DFT results

compound & space group & theory & cell volume (7 atoms) [Å³] & volume per atom [Å³] \\
\hline
Be$_3$NF$_3$ & Pm$\bar{3}$m, cubic & PET-MAD-S 1.6 (machine-learned potential) & 47.91 & 6.845 \\